With r2SCAN+rVV10, we obtain for BaAl4Se7 (space group Pc) a dE_g/dP of -56.6 meV/GPa, a calculated band-gap deformation potential dE_g/d ln V of 1.98 eV, a calculated hydrostatic deformation potential of the lowest direct gap (dE/d ln V) of 1.98 eV and a bulk modulus of 35.0 GPa.
With r2SCAN, we obtain for intermetallic YSc4Hf (space group Amm2) a maximum ρλ over the transport axes of 43.7 ×10⁻¹⁶ Ω m² and a current spin polarization of -1 %.
Calculations on MgZn6S6Se (space group R3m) (-1% biaxial strain in the (0001) plane) with r2SCAN yield a CBM effective mass of 0.20 m_0.
With r2SCAN, we obtain for BaAg2Ge2 (space group I4/mmm) an absolute value of the nuclear quadrupole coupling constant of germanium of 19.7 MHz and a highest zero-field quadrupole resonance frequency of the Ge nuclei of 3.29 MHz.
With r2SCAN, we obtain for a (011)-oriented intermetallic Pt2GaSn surface (space group P21/m) (Sn termination above Pt) a WF of 4.7 eV.
Calculations on Pb2YbSbO6 (space group C2/m) with r2SCAN shifted to the HSE06 gap yield a n(0) of 2.10, an electronic part of the relative permittivity (εel) of 4.42, an index of refraction at 589 nm of 2.14, a Δn (long-wavelength limit) of 0.019, a birefringence Δn at 589 nm of 0.025 and an Abbe number of 36.
With r2SCAN, we obtain for intermetallic Sc2Pt2CuZn (space group Ibam) a ΔHf of -0.9 eV per atom.
Calculations on intermetallic WCrPt14 (space group P4/mmm) with r2SCAN yield a D(EF) of 0.95 per eV per atom.
Calculations on Ba2Mg4Ge3Bi (space group P-4m2) with r2SCAN yield a bismuth 6s occupation number per atom of 1.9, a mean energy of the filled bismuth 6s states measured from the Fermi level of -11.31 eV, a bismuth 6p occupation number per atom of 4.2 and a mean energy of the filled bismuth 6p states measured from the Fermi level of -2.90 eV.
With r2SCAN, we obtain for the magnesium rhodium palladium germanide MgRhPdGe (space group F-43m) an optical dielectric constant (real part, 633 nm) of -0.40 and an absorptive part ε2 of the complex permittivity for 633 nm light of 8.6.
Calculations on Rb3AuHCl (space group P21/m) with r2SCAN+rVV10 yield an electron effective mass me* at 16° from the (001) normal of 0.47 m_0, an electron effective mass along [010] of 0.60 m_0 and an electron effective mass at 16° from the a axis of 1.1 m_0.
With HSE06, we obtain for Cd3Zn5S4Se4 (space group P3m1) (at 2 GPa) a calculated energy band gap of 1.8 eV.